Computed values

According to r2SCAN meta-GGA, Au3Ga2Y (C2/m) has a states at Fermi level with spin-orbit coupling of 0.28 per eV per atom.
According to r2SCAN meta-GGA, Bi4CrSbTi10 (I422) has a states at Fermi level with spin-orbit coupling of 0.79 per eV per atom.
According to r2SCAN meta-GGA, Pt5Sc6Zn (Immm) has a states at Fermi level with spin-orbit coupling of 0.52 per eV per atom and a cohesive energy with spin-orbit coupling of 5.43 eV/atom.
At the r2SCAN meta-GGA level, RaSrPdO2F2 (I4mm) shows a states at Fermi level with spin-orbit coupling of 0.20 per eV per atom.
At the r2SCAN meta-GGA level, GeIr5Sc2Si2 (P4/mbm) shows a states at Fermi level with spin-orbit coupling of 0.29 per eV per atom.
At the r²SCAN+rVV10 level, AgSeSnTe (R-3m) shows a states at Fermi level with spin-orbit coupling of 0.29 per eV per atom.
At the r2SCAN meta-GGA level, AlAu2Sn2 (Cmc21) shows a states at Fermi level with spin-orbit coupling of 0.27 per eV per atom.
At the r2SCAN meta-GGA level, CRe2Si2Th2 (C2/m) shows a states at Fermi level with spin-orbit coupling of 0.24 per eV per atom.
According to r²SCAN+rVV10, BaTe4Th (C2/m) has a states at Fermi level with spin-orbit coupling of 0.09 per eV per atom.
According to r2SCAN meta-GGA, Au4Ir3La8Ni (R-3m) has a states at Fermi level with spin-orbit coupling of 0.53 per eV per atom.
At the r2SCAN meta-GGA level, NiSnTe (Pmn21) shows a states at Fermi level with spin-orbit coupling of 0.39 per eV per atom.
According to r2SCAN meta-GGA, Ta6VW5 (Immm) has a states at Fermi level with spin-orbit coupling of 0.66 per eV per atom and a cohesive energy with spin-orbit coupling of 7.40 eV/atom.
At the r2SCAN meta-GGA level, GeIr3 (I4/mcm) shows a states at Fermi level with spin-orbit coupling of 0.55 per eV per atom.
At the r²SCAN+rVV10 level, Br2Gd2Pt (R-3m) shows a states at Fermi level with spin-orbit coupling of 0.33 per eV per atom.
At the r2SCAN meta-GGA level, AgSnNb2S4 (P-3m1) shows a states at Fermi level with spin-orbit coupling of 0.20 per eV per atom.
At the r2SCAN meta-GGA level, In6Sn5 (C2/m) shows a states at Fermi level with spin-orbit coupling of 0.44 per eV per atom.